Computed values

Q: What does DFT-r2SCAN give for double perovskite Ba2YSbO6?
A: The VBM shift per unit temperature at 300 K excluding lattice expansion is 0.44 meV/K, the zero-point renormalization of the valence band maximum at fixed lattice parameters is 240 meV and the valence band edge shift at 300 K (fixed lattice) is 322 meV.

Task: estimate the r2SCAN+U shifted to the HSE06 gap result for Y2NiRhO6 [C2/m, #12].
Answer: refractive index in the long-wavelength limit 2.61, high-frequency dielectric constant 6.79, index of refraction at 589 nm 2.40, static electronic birefringence 0.392, birefringence at 589 nm 0.406 and lowest photon energy with direct absorption coefficient α_dir ≥ 1 μm⁻¹ 1.60 eV